Simulation summary

Crystal, Space group, Method, Result
CsScCl₃, Pm-3m, PBEsol, volume of the conventional unit cell (Z = 1) 130.4 Å³
TiTaC₂, R-3m, PBE, volume of the conventional unit cell (hexagonal axes) 128.9 Å³; number of formula units Z 3
ZrV₂Ti₃Ge₂Si, Amm2, MACE-MPA-0 (machine-learned potential), volume of the conventional unit cell (18 atoms) 288.9 Å³; volume per atom 16.05 Å³
MgLa₂Al, P4/mmm, LDA, volume of the conventional unit cell (Z = 1) 108.6 Å³
InScB₂As₄, I-42m, BEEF-vdW, volume of the conventional unit cell 321.2 Å³; number of formula units Z 2; volume per atom 20.07 Å³
L12 PtCu₃, -, BEEF-vdW, volume of the conventional unit cell 53.05 Å³; number of formula units Z 1
Mo2SSe3, P3m1, rev-vdW-DF2, volume of the conventional unit cell (12 atoms) 243.1 Å³
CoGe, Pnma, PBE, volume of the conventional unit cell (Z = 4) 107.2 Å³